Simulation summary

Within r²SCAN+rVV10, orthorhombic Bi$_{2}$SiO$_{5}$ (space group Cmc2$_{1}$, No. 36) is found to have a magnetic moment of 0.00 μB per formula unit.
Within r²SCAN+rVV10, Na2ThS3 (space group P63/mmc) is found to have a magnetic moment of 1.10 μB per formula unit.
rhombohedral Mn$_{2}$Mo$_{2}$O$_{9}$ (space group R$\bar{3}$, No. 148) was studied in r²SCAN+U, where its magnetic moment equals 0.00 μB per formula unit.
Within DFT (r2SCAN), Nb6In3C4 (space group P-6m2) is found to have a magnetic moment of 0.00 μB per formula unit.
Within DFT (r2SCAN), ScSbCr2O6 (space group R3) (remark: not the ground state) is found to have a magnetic moment of 6.0 μB per formula unit.
monoclinic NaHSO$_{4}$·H$_{2}$O (space group Cc, No. 9) was studied in DFT (r2SCAN), where its magnetic moment equals 0.00 μB per formula unit.
Within r²SCAN+rVV10, BaSnTeS (space group P4mm) is found to have a magnetic moment of 0.00 μB per formula unit.
Co3Cu7 (space group Cm) was studied in hybrid DFT (HSE06) (remark: another spin order may be lower), where its magnetic moment equals 5.96 μB per formula unit.
TaNi3 (space group Pmmn) was studied in DFT (PBE), where its magnetic moment equals 0.00 μB per formula unit.
Within DFT (LDA), full-Heusler TiMn$_{2}$Al is found to have a magnetic moment of 2.90 μB per formula unit.
Within DFT (r2SCAN), trigonal NaAg$_{2}$HS$_{2}$ (space group P3m1, No. 156) is found to have a magnetic moment of 0.00 μB per formula unit.
Within r²SCAN+rVV10, rhombohedral Sr$_{3}$I$_{2}$Cl$_{4}$ (space group R$\bar{3}$m, No. 166) is found to have a magnetic moment of 0.00 μB per formula unit.
Within optB86b-vdW, orthorhombic SiAsS (space group Pnna, No. 52) is found to have a magnetic moment of 0.00 μB per formula unit.
Within DFT (r2SCAN), hexagonal ScB$_{3}$ (space group P6/mmm, No. 191) is found to have a magnetic moment of 0.00 μB per formula unit.
rhombohedral PtNiF$_{2}$ (space group R$\bar{3}$m, No. 166) was studied in mBEEF, where its magnetic moment equals 2.01 μB per formula unit.
SrLu2HfO6 (space group P21) was studied in DFT (r2SCAN), where its magnetic moment equals 0.00 μB per formula unit.
Within DFT (r2SCAN), tetragonal Pd$_{2}$Cu$_{2}$Au$_{5}$In$_{3}$ (space group P4/mmm, No. 123) is found to have a magnetic moment of 0.00 μB per formula unit.
Within DFT (r2SCAN), tetragonal Nb$_{3}$Cu$_{2}$Sn$_{2}$ (space group P4/mmm, No. 123) is found to have a magnetic moment of 0.00 μB per formula unit.
trigonal Sc$_{2}$CoCuSn$_{2}$ (space group P3m1, No. 156) was studied in DFT (PBEsol), where its magnetic moment equals 0.00 μB per formula unit.
Within DFT (LDA), cubic CaMoF$_{6}$ (space group Fm$\bar{3}$m, No. 225) (remark: other calculations of this phase find no net moment) is found to have a magnetic moment of 2.0 μB per formula unit.
Within DFT (r2SCAN), orthorhombic ZnAlPS (space group Pmm2, No. 25) is found to have a magnetic moment of 0.00 μB per formula unit.
cubic TaFe (space group Pm$\bar{3}$m, No. 221) was studied in DFT (PBEsol), where its magnetic moment equals 0.89 μB per formula unit.
hexagonal SrNiSb (space group P6$_{3}$/mmc, No. 194) was studied in r²SCAN+rVV10, where its magnetic moment equals 0.27 μB per formula unit.
tetragonal TiGeO$_{4}$ (space group I4$_{1}$md, No. 109) was studied in r²SCAN+rVV10, where its magnetic moment equals 0.00 μB per formula unit.